First-principles data

r2SCAN meta-GGA predicts that VMnNi$_{6}$ (space group P4/mmm) has an average V Bader charge of 1.17 e, an average Mn Bader charge of 0.70 e and an average Ni Bader charge of -0.31 e.
r2SCAN meta-GGA gives EuAgTiO4 (space group Pbcm) an Ag 4d PDOS at E$_{F}$ (states/eV/Ag atom) of 0.001, a Eu 5d PDOS at E$_{F}$ (states/eV/Eu atom) of 0.002, a Eu 4f PDOS at E$_{F}$ (states/eV/Eu atom) of 0.26, a Ti 3d PDOS at E$_{F}$ (states/eV/Ti atom) of 0.001 and an O 2p PDOS at E$_{F}$ (states/eV/O atom) of 0.011.